First-principles data

Task: estimate the r2SCAN+rVV10 result for non-crystalline Si0.62B0.38O0.525N0.857 (remark: a learned potential made the glass).
Answer: ion-clamped dielectric constant 3.18 and static dielectric constant ε0 5.86

Q: What does r2SCAN+rVV10 give for non-crystalline 66.3HfO2·10.5Al2O3·17.7ZrO2·5.5TiO2 (remark: a learned potential made the glass)?
A: The ion-clamped dielectric constant is 4.19 and the static dielectric constant ε0 is 18.7.

Task: estimate the r2SCAN+rVV10 result for non-crystalline 88.3SiO2·11.7K2O (remark: a learned potential made the glass).
Answer: ion-clamped dielectric constant 2.20 and static dielectric constant ε0 5.22

Q: What does r2SCAN+rVV10 give for non-crystalline 19Nb2O5·10.7BaO·70.2TeO2 (remark: a learned potential made the glass)?
A: The ion-clamped dielectric constant is 4.36 and the static dielectric constant ε0 is 24.6.

Task: estimate the r2SCAN+rVV10 result for non-crystalline 95.3TiO2·4.7Ta2O5 (remark: a learned potential made the glass).
Answer: ion-clamped dielectric constant 5.62 and static dielectric constant ε0 32.8

Task: estimate the r2SCAN+rVV10 result for non-crystalline (SnO2)0.788(In2O3)0.17(Ga2O3)0.042 (remark: a learned potential made the glass).
Answer: ion-clamped dielectric constant 4.31 and static dielectric constant ε0 16.5

Task: estimate the r2SCAN+rVV10 result for non-crystalline (In2O3)0.37(SnO2)0.411(ZnO)0.219 (remark: a learned potential made the glass).
Answer: ion-clamped dielectric constant 4.40 and static dielectric constant ε0 15.6

Task: estimate the r2SCAN+rVV10 result for non-crystalline Ge13Sb35Te25Se27 (remark: a learned potential made the glass).
Answer: ion-clamped dielectric constant 16.6 and static dielectric constant ε0 36.1